At the r2SCAN+rVV10 level, orthorhombic Cu2 Ge1 (Pnma) (remark: doubtful: it includes the strain energy of another functional's geometry) shows an energy difference ΔE with respect to the Fm-3m phase of -61.50 meV per atom.